Computed values

Calculations on HfNp<sub>2</sub>Tl<sub>2</sub>S<sub>6</sub> (space group C2/m) with r2SCAN+rVV10 yield an energy above hull (E<sub>hull</sub>) of 51 meV/atom, a cohesive energy of 5.17 eV per atom, a density of 6.89 g/cm^3 and a formation energy with SOC of -1.499 eV per atom.
With r2SCAN, we obtain for the (2 3 1) face of RuTiSi (space group Ima2) a specific surface energy of 2.22 J m⁻².
Calculations on Pd<sub>3</sub>Mg<sub>5</sub> (space group P-62m) with r2SCAN (remark: metallic, and in good metals electrons carry most of the heat) yield a bulk/shear modulus ratio of 2.72, a longitudinal wave velocity of 4.82 km s⁻¹, a transverse acoustic velocity of 2.39 km s⁻¹, a mean acoustic wave velocity of 2.69 km s⁻¹, a Debye temperature θ<sub>D</sub> of 310 K and a minimal lattice thermal conductivity (k<sub>min</sub>) of 0.80 W m⁻¹ K⁻¹.
Calculations on LaBaTe<sub>2</sub> (space group R-3m) with r2SCAN+rVV10 yield an elastic stiffness constant C<sub>11</sub> of 74.9 GPa, an elastic stiffness constant C<sub>12</sub> of 22.4 GPa, an elastic stiffness constant C<sub>13</sub> of 36.7 GPa, an elastic stiffness constant C<sub>33</sub> of 64.7 GPa, an elastic stiffness constant C<sub>44</sub> of 39.7 GPa and an elastic stiffness constant C<sub>14</sub> of 18.9 GPa.
With r2SCAN+rVV10, we obtain for amorphous In10Ge5S85 (remark: a learned potential made the glass) a harmonic c<sub>V</sub> at 500 K of 0.561 kJ/(kg K) and a harmonic c<sub>V</sub> at 600 K of 0.569 kJ/(kg K).
Calculations on Ti<sub>7</sub>Ga<sub>2</sub>O<sub>6</sub> (space group C2/m) with r2SCAN yield a λ<sub>ep</sub> of 0.38, a partial λ of the lowest three phonon branches relative to λ<sub>tot</sub> of 23 %, a superconducting transition temperature of 0.29 K, an anisotropic superconducting transition temperature of 0.32 K, a McMillan T<sub>c</sub> of 0.34 K and a superconducting transition temperature from the Allen–Dynes formula of 0.35 K.
Calculations on MnNd<sub>2</sub>BaS<sub>5</sub> (space group I4/mcm) with r2SCAN yield a Neel point ignoring 4f magnetism of 78 K, a T<sub>MF</sub> (4f moments excluded) of 108 K, a Curie–Weiss temperature excluding 4f moments of -107 K, a magnon energy bandwidth of 11 meV, a largest spin-wave velocity of 8.7 km s⁻¹ and a smallest spin wave velocity of 4.9 km s⁻¹.
With r2SCAN, we obtain for Ni<sub>2</sub>Zr (space group Cmcm) a reflectance at 450 nm of 60 %, a reflectance at 550 nm of 58 %, a reflectance at 633 nm of 61 % and a reflectance at 650 nm of 62 %.
Calculations on ZnMnCrS4 (space group Imma) with r2SCAN yield a (ρλ)_max (worst transport axis) of 67.9 ×10⁻¹⁶ Ω m² and a transport spin polarization of 100 %.
With r2SCAN, we obtain for Ru<sub>5</sub>CrTi<sub>6</sub> (space group Immm) a net spin moment of 0.11 μ_B/atom.
Calculations on the (0001) face of palmierite-type Ba<sub>3</sub>P<sub>2</sub>O<sub>8</sub> with r2SCAN yield a specific surface energy of 0.43 J m⁻².
With harmonic phonons (r2SCAN, with PBEsol+U's Born charges), we obtain for MoBO3 (space group R-3c, No. 167) a r2SCAN frequency of the lowest optical mode at Γ (negative values denote imaginary frequencies) of 217 cm⁻¹, a max. phonon frequency at q = 0 (r2SCAN, without NAC) of 1261 cm⁻¹, a min. cell-doubling phonon freq. (r2SCAN, imaginary as negative) of 129 cm⁻¹, a frequency of the most unstable phonon mode from r2SCAN (negative, or 0 if all modes are stable) of 0 cm⁻¹, a maximum phonon wavenumber at the r2SCAN level of 1360 cm⁻¹ and an average phonon frequency (r2SCAN) of 541 cm⁻¹.
With HSE06, we obtain for w-BN (space group P6<sub>3</sub>mc) (+1.5% shear strain between [11-20] and [1-100]) a lowest zone-center optical phonon frequency (negative if imaginary) of 487.0 cm⁻¹.
With r2SCAN+U, we obtain for CrInScF<sub>6</sub> (space group C2) a mean combined spin moment of each Cr atom and the polarization it induces of 4 μB.
With r2SCAN, we obtain for Cd<sub>2</sub>Si<sub>2</sub>AsP<sub>3</sub> (space group C2) a band gap E<sub>g</sub> neglecting spin-orbit coupling (r2SCAN) of 1.53 eV.
Calculations on Ca2ZrSe4 (space group Pbam) with r2SCAN+rVV10 shifted to the HSE06 gap yield a n(0) of 2.67, an ε<sub>∞</sub> of 7.15, a refractive index at a wavelength of 589 nm of 3.19, an optical anisotropy Δn in the long-wavelength limit of 0.135, a birefringence (λ = 589 nm) of 0.695 and a direct-transition absorption onset at α = 1 × 10⁴ cm⁻¹ of 1.96 eV.